{"formula": "bixbyite indium sesquioxide", "case": "tungsten at the indium position complexed with an indium monovacancy", "xc": "HSE06 hybrid DFT", "remark": "shallow levels aren't counted", "lowest stable charge [e]": 0}
{"formula": "monoclinic ZrO2", "sg": "P21/c", "case": "La on Zr's site next to Ta on Zr's site", "xc": "HSE06 hybrid DFT", "remark": "shallow levels aren't counted", "lowest stable charge [e]": -1}
{"formula": "cubic gallium(III) arsenide", "case": "sulfur at the arsenic position complexed with an arsenic monovacancy", "xc": "HSE06 hybrid DFT", "remark": "S_As–v_As(-1) can rearrange into a lower defect; the host may rearrange around S_As–v_As(-1); S_As–v_As can rearrange into a lower defect; shallow levels aren't counted", "lowest stable charge [e]": -1}
{"formula": "wurtzite aluminum nitride", "sg": "P63mc", "case": "boron at the aluminum position complexed with boron at the aluminum position", "xc": "HSE06 hybrid DFT", "remark": "some electrons of B_Al–B_Al(-2) may be the host's own; shallow levels aren't counted", "lowest stable charge [e]": -2}